First-principles data

* ferroelectric orthorhombic HfO2(110) with a tetragonal Ta2Si(101) overlayer: r2SCAN+rVV10 (remark: this method failed a lab check: work of separation) work of interfacial separation 2.25 J/m2
* Rb3V3O8 (P-3m1): r2SCAN+U valence-band hole effective mass within the ab plane 3.4 m_e
* AgCuO2 (P2/m): r2SCAN+U net magnetic moment μ 0.0 μ_B/atom
* RbAuC2 (P4/mmm): rSCAN mean atomic volume 26 Å^3/atom
* Zr2PN (P6_3/mmc): r²SCAN ρλ product along the least favorable axis 50.4 ×10⁻¹⁶ Ω m²
* Ba3HgNb2O9 (P-3m1), (01-11) surface: r²SCAN (remark: perhaps lowered by a distortion) E_surf 0.8 J/m2
* ordered Ag3In0.2Al0.8 (P4/mmm): r²SCAN bare conduction-electron plasma energy E_p 7.96 eV, lowest of the three principal unscreened plasma energies 7.69 eV, −ε′/ε″ (633 nm) 1.4, solar absorptance of an opaque sample 19 %, daylight transmittance of a 10 nm film 36 %, width of the energy range where the principal components of Re ε differ in sign 0.00 eV
* Sr3Mg2In7 (R-3m): r²SCAN mean Bader charge on strontium atoms 1.31 e, mean Bader charge on magnesium atoms 1.34 e, mean Bader charge on indium atoms -0.94 e
* Mg2Rh5B2Ge (P4/mbm), Ga incorporated on the Ge sublattice, on 1 of 4 sublattice sites: HISS electronic density of states near the Fermi level (within about 0.4 eV) 0.142 states/eV per atom
* Rb4NaPu3O12 (Im-3m): r²SCAN total spin moment M_spin with spin–orbit coupling (SOC) 2.74 μB per formula unit
* BaMgTe2 (Pnma), F incorporated on the Te sublattice, Wyckoff position 4c at (0.13, 0.25, 0.75), growth conditions giving the defect its lowest formation energy: r2SCAN+rVV10 with HSE06 band edges (remark: further charges may be stable) formation energy with the Fermi level at midgap 0.53 eV
* HfNb2C3 (C2/m), neutral C-site vacancy, at the C-rich extreme: r²SCAN ΔE_f 0.6 eV
* B2CO (Pmn21): r²SCAN theoretical bandgap 1.9 eV
* ordered Mg0.25Cd0.75O (P-43m), Ni incorporated on the Mg sublattice: HSE E(+/0) - E_VBM 1.47 eV, E_CBM - E(+/0) 0.36 eV
* mercury hydroxyfluoride (Hg(OH)F) (P2_12_12_1), (010)-oriented surface, terminated by OF over Hg2H2, from the bulk band edges: HSE surface ionization energy 7.7 eV
* Ca5P8 (C2/m): r²SCAN net magnetic moment μ 0.0 μ_B/atom